DFT results

At the r2SCAN level, PdCu6Zn (P4/mmm, no. 123) shows a ρ_calc of 9.47 g/cm^3, a formation energy with respect to competing phases of 26 meV atom⁻¹, an energy of cohesion of 3.74 eV per atom and a density of states at the Fermi energy of 0.24 per eV per atom.
At the r2SCAN level, frankdicksonite (BaF2) shows an ε(0) of 7.7. Measurements on BaF2 (Fm-3m) find a static permittivity of 7.4 (fluorite).
According to HSE06+D3, Cs2(NO2)Cl (Amm2, no. 38) has a magnetic moment per atom of 0.00 μB/atom.
According to r2SCAN, Tl5TaO5 (Cmc2_1, no. 36) has a formation enthalpy of -1.51 eV per atom.
At the PBEsol level, the (110) surface of Zr2PtCu (P4/mmm) (7.0 Å film) shows an avg. NN distance r_NN of 2.765 Å, a height difference between the highest and lowest nuclei in the film of 4.631 Å and a closest atom–atom distance of 2.704 Å.
At the PBE level, Ni3Si (Pm-3m, no. 221) (-1.6% [111] uniaxial strain) shows a calculated E_gap of 0.00 eV. In experiments on unstrained Ni3Si (Pm-3m), the band gap is 0 eV (metallic, no gap).
At the r2SCAN level, TlCuHfSe3 (Cmcm) shows an effective mass of electrons of 0.63 m₀.
At the r2SCAN level, NaInO2 (R-3m, no. 166) shows a formation enthalpy of -1.88 eV per atom.
According to EAM (force field), PtAu (P4/mmm, no. 123) has a ΔE_mix vs. Fm-3m Pt and Fm-3m Au of 47.12 meV atom⁻¹.
According to PBEsol, ordered RuGe0.5Si0.5 (P4/mmm, no. 123) has a lowest zone-center optical phonon frequency (negative if imaginary) of 118.9 cm^-1.
According to r2SCAN with spin-orbit coupling, ordered Ba0.5Sr0.5AgAs (P-3m1, no. 164) has a valence-band-edge spin splitting calculated with r²SCAN of 0.000 meV, a Rashba spin-orbit coupling strength at the top of the valence band in r2SCAN of 0.00 eV Å, a conduction-band-edge spin splitting calculated with r²SCAN of 0.000 meV, a Rashba parameter at the conduction band minimum (r2SCAN) of 0.00 eV Å and a valence-band-edge valley splitting calculated with r²SCAN of 0.000 meV.
At the derived from the RPA on formation and cohesion (on PBEsol's orbitals) level, Li5Ni3N3 (P-62m, no. 189) shows a ΔE_f per N atom (RPA) of -1.19 eV.